DFT results

At the a learned potential, harmonic, on a structure that the potential relaxed and DFT didn't level, Na4Tl15Te20 [I4] (element: Na) shows an edge ratio ν_high/ν_low of the lowest-lying vibrational band gap predicted by an ML potential (1 for a gapless spectrum) of 1, a vibrational zero-point energy calculated with a machine learning force field of 14.5 meV atom⁻¹, a vibrational entropy at 298 K from a machine-learning potential of 2067 J/(mol K), a sodium phonon band centre from a machine-learned interatomic potential of 83 cm^-1 and a MLIP-predicted per-axis RMS thermal displacement of Na atoms at 298 K of 0.250 Å.